Formula; Symmetry; Functional; Electron affinity of an isolated layer [eV]; Layer thickness z_max − z_min from atomic coordinates [Å]; Layer strain upon isolation from the bulk [%]; Centre-to-centre layer separation in the crystal [Å]; Minimum interatomic separation between neighbouring layers [Å]
Bi2Sr2S5; P-3m1; r²SCAN+rVV10; 5.02; 13.53; -0.2; 16.23; 3.63